- hexagonal monocalcium aluminate, at 600 K: DFT-r2SCAN phonon frequency below which 50% of the heat is carried for a grain size of 100 nm 79 cm-1, phonon frequency below which 90% of the heat is carried for a grain size of 100 nm 473 cm-1
- half-Heusler TiIrAs (F-43m, no. 216), at 300 K: DFT-r2SCAN phonon frequency below which 50% of the heat is carried for a grain size of 100 nm 93 cm-1, phonon frequency below which 90% of the heat is carried for a grain size of 100 nm 161 cm-1
- monoclinic NiAu2GeO4 (P2/m, no. 10), at 600 K: r2SCAN+U phonon frequency below which 50% of the heat is carried for a grain size of 100 nm 91 cm-1, phonon frequency below which 90% of the heat is carried for a grain size of 100 nm 272 cm-1
- monoclinic Nd4N2Se3 (C2/c, no. 15), at 300 K: DFT-r2SCAN phonon frequency below which 50% of the heat is carried for a grain size of 100 nm 55 cm-1, phonon frequency below which 90% of the heat is carried for a grain size of 100 nm 178 cm-1
- trigonal LaGaTeO6 (P-31c, no. 163), at 300 K: DFT-r2SCAN phonon frequency below which 50% of the heat is carried for a grain size of 100 nm 80 cm-1, phonon frequency below which 90% of the heat is carried for a grain size of 100 nm 265 cm-1
- monoclinic HfSnS4 (P2/m, no. 10), at 600 K: r2SCAN+rVV10 phonon frequency below which 50% of the heat is carried for a grain size of 100 nm 55 cm-1, phonon frequency below which 90% of the heat is carried for a grain size of 100 nm 129 cm-1
- orthorhombic Li3AlSiO5 (Pna2_1, no. 33), at 300 K: DFT-r2SCAN phonon frequency below which 50% of the heat is carried for a grain size of 100 nm 114 cm-1, phonon frequency below which 90% of the heat is carried for a grain size of 100 nm 277 cm-1
- Ca3BN3 (P4/mmm), at 300 K: DFT-r2SCAN phonon frequency below which 50% of the heat is carried for a grain size of 100 nm 138 cm-1, phonon frequency below which 90% of the heat is carried for a grain size of 100 nm 276 cm-1
- Na3SnSi3O9F (C2/m), at 300 K: DFT-r2SCAN phonon frequency below which 50% of the heat is carried for a grain size of 100 nm 68 cm-1, phonon frequency below which 90% of the heat is carried for a grain size of 100 nm 255 cm-1
- monoclinic Lu3BiO3 (C2/m, no. 12), at 300 K: DFT-r2SCAN phonon frequency below which 50% of the heat is carried for a grain size of 100 nm 67 cm-1, phonon frequency below which 90% of the heat is carried for a grain size of 100 nm 229 cm-1
- orthorhombic RhAsS (Pca2_1, no. 29), at 600 K: DFT-r2SCAN phonon frequency below which 50% of the heat is carried for a grain size of 100 nm 99 cm-1, phonon frequency below which 90% of the heat is carried for a grain size of 100 nm 176 cm-1
- half-Heusler HfNiSi, at 300 K: DFT-r2SCAN phonon frequency below which 50% of the heat is carried for a grain size of 100 nm 88 cm-1, phonon frequency below which 90% of the heat is carried for a grain size of 100 nm 138 cm-1
- half-Heusler VCoGe, at 300 K: DFT-r2SCAN phonon frequency below which 50% of the heat is carried for a grain size of 100 nm 140 cm-1, phonon frequency below which 90% of the heat is carried for a grain size of 100 nm 259 cm-1
- cubic CaRh2O4 (Fd-3m, no. 227), at 600 K: DFT-r2SCAN phonon frequency below which 50% of the heat is carried for a grain size of 100 nm 93 cm-1, phonon frequency below which 90% of the heat is carried for a grain size of 100 nm 248 cm-1
- monoclinic Ba3Mn2V4O14F2 (C2/m, no. 12), at 600 K: r2SCAN+U phonon frequency below which 50% of the heat is carried for a grain size of 100 nm 53 cm-1, phonon frequency below which 90% of the heat is carried for a grain size of 100 nm 695 cm-1
- rhombohedral sodium niobate (R3c, no. 161), at 300 K: DFT-r2SCAN phonon frequency below which 50% of the heat is carried for a grain size of 100 nm 106 cm-1, phonon frequency below which 90% of the heat is carried for a grain size of 100 nm 347 cm-1
- orthorhombic tin telluride (SnTe) (Pnma, no. 62), at 300 K: r2SCAN+rVV10 phonon frequency below which 50% of the heat is carried for a grain size of 100 nm 38 cm-1, phonon frequency below which 90% of the heat is carried for a grain size of 100 nm 115 cm-1
- orthorhombic Na2CuAs (Cmcm, no. 63), at 300 K: DFT-r2SCAN phonon frequency below which 50% of the heat is carried for a grain size of 100 nm 58 cm-1, phonon frequency below which 90% of the heat is carried for a grain size of 100 nm 146 cm-1
- monoclinic Ga2Ti7O6 (C2/m, no. 12), at 600 K: DFT-r2SCAN phonon frequency below which 50% of the heat is carried for a grain size of 100 nm 110 cm-1, phonon frequency below which 90% of the heat is carried for a grain size of 100 nm 240 cm-1
- triclinic AgSn4(PO4)6 (P-1, no. 2), at 300 K: DFT-r2SCAN phonon frequency below which 50% of the heat is carried for a grain size of 100 nm 56 cm-1
- Ba2Ta15O32 (R-3), at 600 K: DFT-r2SCAN phonon frequency below which 50% of the heat is carried for a grain size of 100 nm 48 cm-1, phonon frequency below which 90% of the heat is carried for a grain size of 100 nm 182 cm-1
- monoclinic MgZn2(AsO4)2 (P2_1/c, no. 14), at 600 K: DFT-r2SCAN phonon frequency below which 50% of the heat is carried for a grain size of 100 nm 56 cm-1, phonon frequency below which 90% of the heat is carried for a grain size of 100 nm 286 cm-1
- orthorhombic PbFeO(BO3) (Pnma, no. 62), at 600 K: r2SCAN+U phonon frequency below which 50% of the heat is carried for a grain size of 100 nm 46 cm-1, phonon frequency below which 90% of the heat is carried for a grain size of 100 nm 273 cm-1
- cubic BaSrCaSeO6 (F-43m, no. 216), at 300 K: DFT-r2SCAN phonon frequency below which 50% of the heat is carried for a grain size of 100 nm 114 cm-1, phonon frequency below which 90% of the heat is carried for a grain size of 100 nm 479 cm-1
- Rb2ScSi4O10F (I4/m), at 300 K: DFT-r2SCAN phonon frequency below which 50% of the heat is carried for a grain size of 100 nm 126 cm-1, phonon frequency below which 90% of the heat is carried for a grain size of 100 nm 414 cm-1
- tetragonal KCuO (I4/mmm, no. 139), at 300 K: DFT-r2SCAN phonon frequency below which 50% of the heat is carried for a grain size of 100 nm 55 cm-1, phonon frequency below which 90% of the heat is carried for a grain size of 100 nm 115 cm-1
- orthorhombic Mg2PdO4 (Cmmm, no. 65), at 300 K: DFT-r2SCAN phonon frequency below which 50% of the heat is carried for a grain size of 100 nm 173 cm-1, phonon frequency below which 90% of the heat is carried for a grain size of 100 nm 354 cm-1
- rhombohedral LiMn3(HSeO3)6(SeO3)2 (R-3, no. 148), at 300 K: r2SCAN+U phonon frequency below which 50% of the heat is carried for a grain size of 100 nm 40 cm-1
- triclinic V2Si2O7 (P-1, no. 2), at 300 K: r2SCAN+U phonon frequency below which 50% of the heat is carried for a grain size of 100 nm 128 cm-1, phonon frequency below which 90% of the heat is carried for a grain size of 100 nm 377 cm-1
- orthorhombic CeCrS3 (Pnma, no. 62), at 300 K: DFT-r2SCAN phonon frequency below which 50% of the heat is carried for a grain size of 100 nm 86 cm-1, phonon frequency below which 90% of the heat is carried for a grain size of 100 nm 196 cm-1
- CaSiP2 (P41212), at 300 K: DFT-r2SCAN phonon frequency below which 50% of the heat is carried for a grain size of 100 nm 68 cm-1, phonon frequency below which 90% of the heat is carried for a grain size of 100 nm 211 cm-1
- CuCo2(AsO4)2 (P-1), at 600 K: r2SCAN+U phonon frequency below which 50% of the heat is carried for a grain size of 100 nm 71 cm-1, phonon frequency below which 90% of the heat is carried for a grain size of 100 nm 188 cm-1